Simulation summary

Pt5IrMg6 [Cmmm] | r2SCAN | volume of the conventional unit cell (24 atoms): 367.7 Å³
B3AlN2As2 [P3m1] | MACE-MPA-0 (machine-learned potential) | volume of the conventional unit cell: 91.31 Å³ | number of atoms in the cell: 8
SrLi4N2 [I4_1/amd] | vdW-DF2 | volume of the conventional unit cell (28 atoms): 401.6 Å³ | volume per atom: 14.34 Å³
TiNbRu3Al [Amm2] | HISS | volume of the conventional unit cell (Z = 2): 171.1 Å³ | volume per atom: 14.26 Å³